Calculated properties

Crystal, Space group, Functional, Result
Bi2GeMg, P-3m1, r²SCAN+rVV10, volume of the unit cell 2305 Å³; number of formula units Z 20
Al6As8GaIn, Cm, hybrid DFT (HSE06), volume of the unit cell (32 atoms) 751.8 Å³
Hf2ZrNbO8, Amm2, PET-OMAD-S (machine-learned potential), volume of the unit cell 257.6 Å³; number of formula units Z 2
NiRu2, Immm, PET-OMat-S (machine-learned potential), cell volume (6 atoms) 77.07 Å³; volume per atom 12.84 Å³
PbSSe2Sn2, P-3m1, optB88-vdW, unit-cell volume (Z = 1) 168.8 Å³
Al2BaHfO6, R32, DFT (PBEsol), "unit cell volume (hexagonal axes, Z = 3) 323.6 Å³"
PoBr3, P-1, r²SCAN+rVV10, cell volume V 279.1 Å³; number of atoms in the cell 8
Cu3Al, P21/m, EAM (force field), volume of the conventional unit cell (8 atoms) 98.83 Å³